Calculations on orthorhombic AlIrCoY$_2$ in Imm2, No. 44 with r2SCAN yield a 4d orbital population per Y atom (occupied states) of 2.1, an Y 4d-band center vs. E$_F$ (occupied states) of -2.37 eV, a 3d orbital population per Co atom (occupied states) of 7.9, a Co 3d-band center vs. E$_F$ (occupied states) of -1.84 eV, a 5d orbital population per Ir atom (occupied states) of 8.1 and an Ir 5d-band center vs. E$_F$ (occupied states) of -2.90 eV.